Calculated properties

Crystal & System & Method & Remark & Result & lab value \\
\hline
1L GaTe in contact with VSe2 & - & r²SCAN+rVV10 with HSE06 band edges & this method failed a lab check: a barrier's change between two contacts, against spectra & electron barrier 1.42 eV; hole barrier 0.705 eV & - \\
a-Hf0.9Ca0.1O1.16N0.5 gate dielectric on 4H-SiC & - & r²SCAN with hybrid band edges & a learned potential made the glass; this method failed a lab check: barrier for electrons & electron barrier -0.058 eV & - \\
MoRh3 on CdZnTe2(001) & - & r²SCAN with HSE06 band edges & this method failed its lab check & electron barrier 1.28 eV; hole barrier 0.19 eV & - \\
Pd(111) in contact with LaGaO3(120) & - & r²SCAN+rVV10 with HSE06 band edges & - & electron barrier 2.98 eV & - \\
a-La0.8Y0.2O1.09N0.27 gate dielectric on InAs & - & r²SCAN with hybrid band edges & a learned potential made the glass; this method failed its lab check & electron barrier 2.286 eV; hole barrier 0.764 eV & - \\
P4/mmm TiAlN2(001) [rock salt (100)] on I-43m Li3NbO4(100) & - & r²SCAN+rVV10 with HSE06 band edges & this method failed a lab check: a barrier's change between two metals on one substrate & electron barrier 0.561 eV; hole barrier 4.92 eV & - \\
HfSi/AlP(001) Schottky junction & - & r²SCAN with HSE06 band edges & this method failed a lab check: a barrier's change between two contacts on one III–V crystal; this method failed a lab check: a barrier's change between two nitrides or other such compounds on Si or Ge & electron barrier 0.26 eV; hole barrier 1.99 eV & - \\
monoclinic CuAl(001)/cubic Ar(110) interface & - & r²SCAN+rVV10 with HSE06 band edges & this method failed a lab check: a barrier's change between two metals on one substrate & electron barrier 3.73 eV; hole barrier 6.68 eV & - \\
hexagonal C(0001)/rhombohedral Al2O3(0001) interface & - & r²SCAN+rVV10 with HSE06 band edges & this method failed a lab check: a barrier's change between two metals on one substrate & electron barrier 5.44 eV; hole barrier 2.76 eV & C on Al2O3: Schottky barrier for electrons = 3.3 eV (graphene contact); the interface of C with Al2O3: valence band offset = 3.9 eV (in size, film, 150 C ALD Al2O3 on NO2-adsorbed hydrogen-terminated diamond, XPS) \\
α-Ta(110)/wurtzite-derived Mg2PN3(100) interface & - & r²SCAN+rVV10 with HSE06 band edges & this method failed a lab check: a barrier's change between two metals on one substrate & electron barrier 2.42 eV; hole barrier 2.73 eV & - \\
1L Sb2Te3 in contact with Cu(100) & - & r²SCAN+rVV10 with HSE06 band edges & this method failed a lab check: a barrier's change between two contacts, against spectra & electron barrier -0.278 eV; hole barrier 1.01 eV & - \\
cubic Fe(100)/tetragonal GeO2(100) interface & - & r²SCAN+rVV10 with HSE06 band edges & this method failed a lab check: a barrier's change between two metals on one substrate & electron barrier -0.145 eV; hole barrier 3.89 eV & - \\
Ti3AlC2/4H-SiC(000-1) Schottky junction & - & r²SCAN with HSE06 band edges & this method failed its lab check & electron barrier 0.55 eV; hole barrier 2.59 eV & - \\
monolayer ZrS2 on In(101) & - & r²SCAN+rVV10 with HSE06 band edges & this method failed a lab check: a barrier's change between two contacts, against spectra & electron barrier 0.283 eV; hole barrier 1.70 eV & - \\
CuPd(110) in contact with brookite-structured TiO2(001) & - & r²SCAN+rVV10 with HSE06 band edges & - & electron barrier 0.86 eV & - \\
hexagonal MnAs(10-11)/hexagonal Li3P(0001) interface & - & r²SCAN+rVV10 with HSE06 band edges & this method failed a lab check: a barrier's change between two metals on one substrate & electron barrier 0.187 eV; hole barrier 1.10 eV & - \\
P63/mmc Ti2GaC(0001) on P-43m Cu3NbSe4(110) & - & r²SCAN+rVV10 with HSE06 band edges & this method failed a lab check: a barrier's change between two metals on one substrate & electron barrier 0.62 eV; hole barrier 1.53 eV & - \\
Ta5Si3 on Si(111), with segregated F & - & r²SCAN with HSE06 band edges & this method failed its lab check & electron barrier 0.49 eV; hole barrier 0.63 eV & - \\
Al in place of Si at the interface of TiN(111) on Si(111) & 1.95×10¹⁴ per cm² & HSE06 & a lone dopant may differ; an idealized interface; the same calculation in r2SCAN failed its lab check & electron barrier 0.39 eV; hole barrier 0.76 eV & - \\
P21/m ZrTe3(001) on F-43m GaAs(110) & - & r²SCAN+rVV10 with HSE06 band edges & this method failed a lab check: a barrier's change between two metals on one substrate & electron barrier 1.29 eV; hole barrier 0.0169 eV & - \\
TiGe2/BAs(110) Schottky junction & - & r²SCAN with HSE06 band edges & this method failed a lab check: a barrier's change between two contacts on one III–V crystal; this method failed a lab check: a barrier's change between two nitrides or other such compounds on Si or Ge & electron barrier 1.25 eV; hole barrier 0.509 eV & - \\
TiN(001) in contact with CaWO4(001) & - & r²SCAN+rVV10 with HSE06 band edges & - & electron barrier 0.64 eV & - \\
Ni2Si on Si(001) & - & r²SCAN with HSE06 band edges & this method failed its lab check & electron barrier 0.56 eV; hole barrier 0.56 eV & Ni2Si on Si: Schottky barrier for electrons = 0.66 eV (n-type Si, polycrystalline silicide, same on (111) and (100)) \\
1L HfS2 in contact with HfSiS & - & r²SCAN+rVV10 with HSE06 band edges & this method failed a lab check: a barrier's change between two contacts, against spectra & electron barrier 0.267 eV; hole barrier 1.79 eV & - \\